Calculated properties

ZnAgSb (#129) was studied in DFT (PBEsol), where its cell volume V (6 atoms) equals 118.7 Å³ and its volume per atom equals 19.78 Å³.

Within PBE+D3(BJ), In4Se3S (#156) is found to have a unit cell volume of 227.5 Å³ and a number of formula units Z of 1.

V6CoRh (Pm-3) was studied in MACE-MPA-0 (machine-learned potential), where its unit cell volume equals 103.3 Å³, its number of atoms in the cell equals 8 and its volume per atom equals 12.91 Å³.

Within rigid-ion Morse (force field), Zn2SnO4 (Pbam) is found to have a unit cell volume of 159.0 Å³ and a number of formula units Z of 2.